Computed values

KTl2TiCl6 (space group P-1)
functional: r2SCAN+U+rVV10
θCW: -0.50 K

Tl3Fe2I8 (space group P1)
functional: r2SCAN+U+rVV10
θCW: -31 K

tetragonal CuMg6CoO8 (space group P4/mmm)
functional: r2SCAN
θCW: -181 K

hexagonal RaSr3Mn4O12 (space group P-6m2)
functional: r2SCAN
θCW: -387 K

tetragonal Gd2P3N7 (space group P-421m)
functional: r2SCAN
θCW: -8.7 K

trigonal Ti3SeBr7 (space group P3)
functional: r2SCAN+U+rVV10
θCW: 62 K

tetragonal Tl2MnSnSe4 (space group I-42m)
functional: r2SCAN+rVV10
θCW: -85 K

hexagonal Sc6SiBi2 (space group P-62m)
functional: r2SCAN
θCW: 395 K

monoclinic MnAs4S7 (space group C2/m)
functional: r2SCAN+rVV10
θCW: -95 K

trigonal CsFe(SO4)2 (space group P-3)
functional: r2SCAN+U
θCW: -27 K

rhombohedral Na3Li3CoBr8 (space group R-3m)
functional: r2SCAN+U+rVV10
θCW: -8.8 K

Gd3CuSnS7 (space group P63)
functional: r2SCAN
θCW: -2.1 K

Lu2MnS4 (space group Fd-3m)
functional: r2SCAN
θCW: -36 K

monoclinic Li3MnSiO4(CO3) (space group P21/m)
functional: r2SCAN+U
θCW: -12 K

orthorhombic Gd3InO6 (space group Cmc21)
functional: r2SCAN
θCW: -18 K

SrZnMnF6 (space group P312)
functional: r2SCAN+U
θCW: 0.75 K